Calculated properties

[r2SCAN+rVV10] CuPt-ordered Ga2AsP (R3m), (11-26) surface: surface formation energy = 1.1 J m⁻²
[r2SCAN+rVV10] CuCd2InSe4 (Cm), (10-1) surface: surface formation energy = 0.5 J m⁻²
[PBEsol] ordered Rb0.5K0.5ZnP(11-20) surface (P-3m1, trigonal), 4.0 Å film: surface formation energy = 0.5 J m⁻²
[r2SCAN] tripotassium vanadate(221) surface (P2_13, cubic) (remark: perhaps lowered by a distortion): surface formation energy = 0.4 J m⁻²
[r2SCAN] Ba5Nb2O9(O2) (C2/c, monoclinic), (11-1) surface plane, O termination above Ba3O4: surface formation energy = 0.8 J m⁻²
[r2SCAN] hcp Cd (P63/mmc), (10-11) surface, ending in Cd over Cd: surface formation energy = 0.6 J m⁻²; vs observed: Cd (phase not stated): mean surface energy = 0.67 J/m² (573 K)
[r2SCAN+rVV10] ordered Hg0.25Zn0.75Se(102) surface (I-42m, tetragonal): surface formation energy = 0.5 J m⁻²
[r2SCAN] NdMgSn(001) surface (I4/mmm, tetragonal), Nd termination above Sn: surface formation energy = 0.7 J m⁻²
[r2SCAN+rVV10] KSrCu2Te4(103) surface (I4mm, tetragonal): surface formation energy = 0.5 J m⁻²
[r2SCAN+rVV10] BSF(11-20) surface (P3c1, trigonal) (remark: perhaps lowered by a distortion): surface formation energy = 0.7 J m⁻²
[r2SCAN+rVV10] Ba2Al2S5(010) surface (C2/c, monoclinic), S termination above 2 S: surface formation energy = 0.5 J m⁻²
[r2SCAN] ordered Cs2Te0.5S0.5(201) surface (P4/mmm, tetragonal): surface formation energy = 0.2 J m⁻²
[optB88-vdW] ZrNb3Al2C2(11-20) surface (P3m1, trigonal), 6.3 Å film (remark: doubtful: it includes the strain energy of another functional's geometry): surface formation energy = 2.6 J m⁻²
[r2SCAN] Zr3Se(100) surface (P4_2/n, tetragonal), Zr termination above Se: surface formation energy = 1.6 J m⁻²
[r2SCAN] Nb3Rh (Pm-3n), (110) surface, ending in half a plane of Nb over Nb and Rh: surface formation energy = 2.8 J m⁻²
[r2SCAN] LiZnAlSb2(112) surface (P-4m2, tetragonal): surface formation energy = 0.5 J m⁻²
[HSEsol] ordered PbS0.2Se0.4Te0.4(010) surface (C2/m, monoclinic), 6.6 Å film (remark: doubtful: it includes the strain energy of another functional's geometry): surface formation energy = 0.5 J m⁻²
[r2SCAN] BaNi9P5(20-23) surface (P6_3/mmc, hexagonal), no spin: surface formation energy = 1.4 J m⁻²
[r2SCAN] Zr2Fe3Ni (Pmma), (201) surface: surface formation energy = 2.3 J m⁻²
[r2SCAN+rVV10] A15 trimolybdenum silicide(221) surface (Pm-3n, cubic): surface formation energy = 3.4 J m⁻²
[r2SCAN+rVV10] PtSnS4(001) surface (P2/m, monoclinic), S termination above S and PtSn: surface formation energy = 0.2 J m⁻²
[r2SCAN+rVV10] ZnGaAl2(210) surface (P4/mmm, tetragonal): surface formation energy = 1.0 J m⁻²
[PBEsol] Au2CuIn (I4/mmm), (100) surface, 4.2 Å film: surface formation energy = 0.9 J m⁻²
[r2SCAN] Cu11In9(310) surface (P2/m, monoclinic): surface formation energy = 0.9 J m⁻²
[r2SCAN] CaLa2Se4(112) surface (I-42d, tetragonal): surface formation energy = 0.6 J m⁻²
[PBEsol] La2PdCu(010) surface (Amm2, orthorhombic), 5.9 Å film: surface formation energy = 1.1 J m⁻²
[r2SCAN] Ni3Cu(110) surface (Pm-3m, cubic), half a layer of Ni termination above NiCu: surface formation energy = 2.3 J m⁻²
[r2SCAN] YHf3N4(10-12) surface (P6_3/mmc, hexagonal): surface formation energy = 1.9 J m⁻²
[r2SCAN] monoclinic BaIrO3 (C2/m), (010) surface, ending in half a plane of O over BaIrO: surface formation energy = 1.0 J m⁻²
[r2SCAN] PtTe5(100) surface (Cmmm, orthorhombic), 4.1 Å film: surface formation energy = 0.4 J m⁻²
[TM] YGaN2(11-20) surface (P3m1, trigonal), 7.0 Å film: surface formation energy = 0.9 J m⁻²
[r2SCAN] MgWOsZn(110) surface (F-43m, cubic): surface formation energy = 2.1 J m⁻²